PBEsol+DMFT run on CuTi2As3 in P-4m2 finished: Sommerfeld parameter γ = 9.504 mJ/(mol K²)